DFT (r2SCAN) gives Ca₂PdZn₃Ga₄ in P4̄m2, No. 115 an unscreened free-electron (Drude) plasma energy of 6.01 eV, a minimum unscreened plasma energy over polarizations of 4.89 eV, a lowest plasmon frequency of 13.07 eV, a −ε′/ε″ (633 nm) of 1.1, a fraction of incident sunlight absorbed by an opaque specimen of 30 % and a visible transmittance T_vis at a film thickness of 10 nm of 34 %. DFT (r2SCAN) predicts that CoNiGa₂ in P4/mmm, No. 123 has an unscreened free-electron (Drude) plasma energy of 6.40 eV, a minimum unscreened plasma energy over polarizations of 6.30 eV, a lowest plasmon frequency of 18.09 eV, a fraction of incident sunlight absorbed by an opaque specimen of 44 %, a visible transmittance T_vis at a film thickness of 10 nm of 33 % and a width of the hyperbolic region of 0.00 eV.